Computed values

cubic MgH2 (Fd-3m)
functional: r2SCAN meta-GGA
cell volume: 611.5 Å³
number of atoms in the cell: 48
volume per atom: 12.74 Å³

monoclinic MnCoSi2 (C2/m)
functional: MACE-MPA-0 (machine-learned potential)
unit cell volume (8 atoms): 83.24 Å³

rorisite (CaFCl) (P4/nmm)
functional: PET-MAD-S 1.6+D3(BJ) (machine-learned potential)
unit cell volume (Z = 2): 101.0 Å³
volume per atom: 16.84 Å³

Cs4SnSeCl4 (P-1)
functional: r2SCAN+rVV10
unit cell volume: 679.4 Å³
number of formula units Z: 2

monoclinic ordered Ge0.25Sn0.75O (Cm)
functional: rev-vdW-DF2
unit cell volume: 273.9 Å³
number of atoms in the cell: 16

Sr2Mg(BO3)2 (R-3m)
functional: r2SCAN meta-GGA
unit-cell volume (hexagonal axes, 33 atoms): 371.9 Å³

TmIn3 (Pm-3m)
functional: DFT (PBEsol)
volume of the unit cell (Z = 1): 93.12 Å³

orthorhombic La6Zn2Al (Immm)
functional: r2SCAN meta-GGA
unit cell volume (36 atoms): 1114 Å³
volume per atom: 30.94 Å³

1T-HfSe2 (P-3m1)
functional: PET-OMat-S+D3(BJ) (machine-learned potential)
volume of the conventional unit cell: 72.80 Å³
number of atoms in the cell: 3

2H-NbSe2
functional: r2SCAN meta-GGA
cell volume: 141.1 Å³
number of atoms in the cell: 6

orthorhombic Ti4Mo2HgSb (Pmmm)
functional: r2SCAN meta-GGA
unit cell volume: 136.2 Å³
number of atoms in the cell: 8

NiWO4 (P2/c)
functional: PBE+U
conventional cell volume (Z = 2): 134.5 Å³
volume per atom: 11.21 Å³